First-principles data

[r2SCAN] Sr2Rh4GaGe3 (P-4m2): unsigned quadrupole coupling constant (QCC) of Ga = 7.87 MHz, highest ν_NQR(Ga) = 3.93 MHz